First-principles data

Ni1 O9 P2 V1 (Pnma) was studied in r²SCAN+U, where its unit cell volume (Z = 4) equals 660.4 Å³.
monoclinic MoO2 (P2_1/c) was studied in RPBE, where its unit cell volume equals 136.3 Å³ and its number of atoms in the cell equals 12.
O3 Os1 Tl1 (R-3) was studied in DFT (r2SCAN), where its unit cell volume (hexagonal axes) equals 501.6 Å³, its number of atoms in the cell equals 30 and its volume per atom equals 16.72 Å³.
TlTaS3 (Pnma) was studied in BEEF-vdW, where its unit cell volume (Z = 4) equals 498.8 Å³ and its volume per atom equals 24.94 Å³.
Ge2 Ir1 U1 (Immm) was studied in DFT (PBE), where its unit cell volume equals 613.8 Å³ and its number of atoms in the cell equals 32.
Within DFT (PBEsol), As1 Ga4 N1 P2 (P3m1) is found to have a unit cell volume of 147.6 Å³ and a number of formula units Z of 1.
Cu1 Mg1 Ti1 Zn1 (F-43m) was studied in DFT (LDA), where its unit cell volume (16 atoms) equals 228.9 Å³ and its volume per atom equals 14.31 Å³.
As2 Cs1 S7 Y1 (C2) was studied in r²SCAN+rVV10, where its unit cell volume equals 619.7 Å³ and its number of formula units Z equals 2.
Br6 Cs2 Cu1 Sc1 (P4/mmm) was studied in DFT (PBEsol), where its unit cell volume (10 atoms) equals 304.5 Å³.
Within r²SCAN+rVV10, Se1 Te2 Y3 (I4/mmm) is found to have a unit cell volume (Z = 2) of 327.6 Å³.
Cd1 Mg2 S3 Se1 Zn1 (Cm) was studied in DFT (PBEsol), where its unit cell volume equals 368.5 Å³ and its number of atoms in the cell equals 16.
Within DFT (r2SCAN), C2 La2 Mg1 (I4/mmm) is found to have a unit cell volume of 215.8 Å³, a number of atoms in the cell of 10 and a volume per atom of 21.58 Å³.
Within DFT (LDA), Hf1 Ni1 P1 (P6_3/mmc) is found to have a unit cell volume of 82.78 Å³ and a number of formula units Z of 2.
K1 La1 Te2 (R-3m) was studied in r²SCAN+D4, where its unit cell volume (hexagonal axes) equals 465.3 Å³ and its number of atoms in the cell equals 12.
Mg6Pd8PbAs (P2/m) was studied in DFT (r2SCAN), where its unit cell volume equals 258.7 Å³ and its number of formula units Z equals 1.
Within r²SCAN+U, Co1 Ni1 O12 P4 (C2/c) is found to have a unit cell volume (72 atoms) of 845.3 Å³.
Within DFT (r2SCAN), Ag1 Al4 Ca2 Pd3 (P-4m2) is found to have a unit cell volume of 193.3 Å³, a number of atoms in the cell of 10 and a volume per atom of 19.33 Å³.
ScRhSe (F-43m) was studied in r²SCAN0, where its unit cell volume (Z = 4) equals 217.4 Å³.
Mn4 N1 (Pm-3m) was studied in DFT (r2SCAN) (remark: doubtful), where its unit cell volume (Z = 1) equals 63.56 Å³ and its volume per atom equals 12.71 Å³.
Within DFT (r2SCAN), B1 La1 N1 (Cmcm) is found to have a unit cell volume of 171.7 Å³, a number of formula units Z of 4 and a volume per atom of 14.31 Å³.
Pb1 Si1 Sn2 (R3m) was studied in DFT (PBEsol), where its unit cell volume (hexagonal axes, 12 atoms) equals 391.1 Å³.
Ag1 Au2 Cu1 Sn2 (Immm) was studied in DFT (PBE), where its unit cell volume (12 atoms) equals 238.8 Å³ and its volume per atom equals 19.90 Å³.
Within DFT (PBEsol), Ge2 Pd1 Pt4 Si2 Ti3 (I4mm) is found to have a unit cell volume of 368.9 Å³ and a number of atoms in the cell of 24.
Within DFT (PBEsol), Ga3 In5 Sb8 (R3m) is found to have a unit cell volume (hexagonal axes) of 1553 Å³ and a number of formula units Z of 3.
Bi1 Na1 O6 Zr2 (Fm-3m) was studied in AM05, where its unit cell volume equals 556.6 Å³ and its number of atoms in the cell equals 40.
Within DFT (PBEsol), Cd1 Mg1 Pb1 S4 Zn1 (I-4) is found to have a unit cell volume of 393.2 Å³ and a number of atoms in the cell of 16.
Bi1 Ni3 Sn2 (Cmcm) was studied in DFT (PBEsol), where its unit cell volume (24 atoms) equals 417.0 Å³.
Within GFN1-xTB (tight binding), Ge1 Si7 (P-43m) is found to have a unit cell volume of 178.3 Å³ and a number of formula units Z of 1.
Within DFT (r2SCAN), Ba1 Ir8 P4 (I4/m) is found to have a unit cell volume of 427.4 Å³ and a number of formula units Z of 2.
Within r²SCAN+rVV10, C1 F1 (P-3m1) is found to have a unit cell volume of 32.20 Å³, a number of atoms in the cell of 4 and a volume per atom of 8.050 Å³.
Al3 Ca4 Co1 O10 (C2) was studied in DFT (r2SCAN), where its unit cell volume equals 411.6 Å³, its number of atoms in the cell equals 36 and its volume per atom equals 11.43 Å³.
Co4 Rh5 Zn1 (P4/mmm) was studied in PET-OMat-S (machine-learned potential), where its unit cell volume equals 129.0 Å³, its number of atoms in the cell equals 10 and its volume per atom equals 12.90 Å³.